compound & space group & functional & result \\
\hline
NiPt$_2$Au$_9$ & No. 12 & PET-OMat-S (machine-learned potential) & volume of the conventional unit cell 406.6 Å³; number of formula units Z 2; volume per atom 16.94 Å³ \\
Nb$_2$Re$_2$S$_7$Te & No. 6 & HSE06+D3 & volume of the conventional unit cell 228.2 Å³; number of formula units Z 1; volume per atom 19.01 Å³ \\
Li2CdTi6C3 & Cm & HSE06 hybrid DFT & volume of the conventional unit cell (Z = 2) 355.0 Å³ \\
gamma-tungsten trioxide & - & GGA-PBE & volume of the conventional unit cell (32 atoms) 459.4 Å³ \\
SrZn$_3$O$_4$ & No. 221 & vdW-DF-C09 & volume of the conventional unit cell 95.18 Å³; number of formula units Z 1 \\
HfZr$_3$Ta$_4$N$_4$ & No. 107 & r2SCAN+SOC & volume of the conventional unit cell 344.7 Å³; number of formula units Z 2 \\
dimanganese nitride (Mn$_2$N) & No. 194 & OFR2 & volume of the conventional unit cell 51.40 Å³; number of formula units Z 2 \\
PtTiCuAl & No. 131 & r2SCAN meta-GGA & volume of the conventional unit cell (8 atoms) 113.1 Å³; volume per atom 14.14 Å³ \\
Zn$_2$TaN$_3$ & No. 36 & PET-OMAD-S (machine-learned potential) & volume of the conventional unit cell (24 atoms) 299.0 Å³ \\
GdCmCd$_4$ & No. 191 & r2SCAN meta-GGA & volume of the conventional unit cell (6 atoms) 148.6 Å³ \\
MgHg$_4$STe$_4$ & No. 119 & r2SCAN+D4 & volume of the conventional unit cell 653.8 Å³; number of formula units Z 2 \\
beryllium silicon nitride (BeSiN$_2$) & No. 31 & PET-MAD-S 1.6 (machine-learned potential) & volume of the conventional unit cell (Z = 2) 67.70 Å³ \\
ordered HfS$_{1.5}$Se$_{0.5}$ & No. 11 & HSE06+D3 & volume of the conventional unit cell (12 atoms) 282.3 Å³ \\
Hg$_2$CdSeS$_2$ & No. 119 & r2SCAN+rVV10 & volume of the conventional unit cell 317.9 Å³; number of atoms in the cell 12 \\
c-silicon & - & Tersoff (force field) & volume of the conventional unit cell (8 atoms) 160.3 Å³; volume per atom 20.04 Å³ \\
Sr$_2$Zr$_2$Ir$_4$Ga & No. 12 & GGA-PBE & volume of the conventional unit cell (18 atoms) 379.1 Å³ \\
ZrMoSi$_2$ & No. 166 & SCAN & volume of the conventional unit cell (hexagonal axes, Z = 3) 206.5 Å³ \\
Ba$_2$SnBiO$_6$ & No. 225 & r2SCAN meta-GGA & volume of the conventional unit cell 619.2 Å³; number of formula units Z 4 \\
Heusler LuCu$_2$In & No. 225 & GGA-PBE & volume of the conventional unit cell 283.9 Å³; number of formula units Z 4 \\
NaBaAlF$_6$ & No. 131 & r2SCAN meta-GGA & volume of the conventional unit cell (18 atoms) 265.7 Å³ \\
K2NaLiTeSe & I212121 & PET-MAD-S 1.6 (machine-learned potential) & volume of the conventional unit cell 711.3 Å³; number of atoms in the cell 24 \\
PbLu$_2$S$_4$ & No. 62 & r2SCAN meta-GGA & volume of the conventional unit cell 667.8 Å³; number of atoms in the cell 28; volume per atom 23.85 Å³ \\
copper metavanadate (CuV$_2$O$_6$) & No. 2 & MACE-MPA-0 (machine-learned potential) & volume of the conventional unit cell (9 atoms) 121.5 Å³ \\
HfZr$_4$Au & No. 123 & r2SCAN meta-GGA & volume of the conventional unit cell 132.3 Å³; number of formula units Z 1 \\